Calculated properties

TiTeO4 (Pnna)
functional: r2SCANh
unit cell volume: 317.5 Å³
number of formula units Z: 4

Sc4N2S3 (C2/m)
functional: r2SCAN+rVV10
unit cell volume: 311.0 Å³
number of formula units Z: 2

keatite (SiO2)
functional: CHGNet 0.3.0 (machine-learned potential)
unit cell volume (Z = 12): 529.4 Å³

BaHgSn (P-6m2)
functional: HSE06
unit cell volume (Z = 1): 103.9 Å³